Computed values

Task: estimate the r²SCAN result for Y6Co2Ga in Immm.
Answer: unit cell volume 895.3 Å³, number of formula units Z 4 and volume per atom 24.87 Å³

Q: What does GGA-PBEsol give for ScCu2 in I4/mmm?
A: The unit cell volume (Z = 2) is 87.30 Å³ and the volume per atom is 14.55 Å³.

Q: What does PET-MAD-S 1.6+D3(BJ) (machine-learned potential) give for BiSF in P63mc?
A: The unit cell volume is 128.3 Å³ and the number of atoms in the cell is 6.

Q: What does r²SCAN give for Zn2PbO4 in Cmmm?
A: The unit cell volume (Z = 2) is 176.7 Å³.

Q: What does r²SCAN give for Hf4Rh2In5 in P2/m?
A: The unit cell volume (Z = 1) is 228.4 Å³ and the volume per atom is 20.76 Å³.

Q: What does r²SCAN give for Sr2MnPd3As4 in P-4m2?
A: The unit cell volume is 201.7 Å³, the number of atoms in the cell is 10 and the volume per atom is 20.17 Å³.

Q: What does SevenNet-0 (machine-learned potential) give for ZrNbPt2Pd4 in P4/mmm?
A: The unit cell volume is 129.6 Å³ and the number of atoms in the cell is 8.

Q: What does r2SCAN+D3(BJ)-ATM give for Cu2InAlSe2S2 in P1?
A: The unit cell volume is 168.5 Å³, the number of atoms in the cell is 8 and the volume per atom is 21.07 Å³.

Task: estimate the MACE-MPA-0 (machine-learned potential) result for ThSi in Pm-3m.
Answer: unit cell volume (2 atoms) 48.32 Å³

Q: What does GFN1-xTB (tight binding) give for CV2 in Pbcn?
A: The unit cell volume (Z = 4) is 133.7 Å³ and the volume per atom is 11.14 Å³.

Q: What does GGA-PBEsol give for rock-salt cadmium sulphide in Fm-3m?
A: The unit cell volume (8 atoms) is 158.9 Å³ and the volume per atom is 19.86 Å³.

Q: What does r2SCAN+D4 give for Bi4Se3S3 in Pmc21?
A: The unit cell volume (20 atoms) is 536.4 Å³.